## orthorhombic CoPTh (Pnma)
r2SCAN results
total spin moment: 0.00 μB/formula unit

## rhombohedral BiSb (R3m)
HSE06+D3 results
total spin moment: 0.00 μB/formula unit

## Ca2CrReO6 (Fm-3m)
PBE+U results
remark: doubtful
total spin moment: 1.0 μB/formula unit

## tetragonal Hf₄N₅ (I4/m)
r2SCAN+rVV10 results
total spin moment: 0.00 μB/formula unit